r2SCAN+rVV10 predicts that monoclinic Hg2 O3 Sc1 Tl3 (#11) has a unit-cell volume of 364.7 Å³ and a number of atoms in the cell of 18.